| Formula | Symmetry | Functional | Cell volume (hexagonal axes) [Å³] | Number of formula units Z |
|---|---|---|---|---|
| rhombohedral ZrRuN2 | R-3m | MACE-MPA-0 (machine-learned potential) | 130.6 | 3 |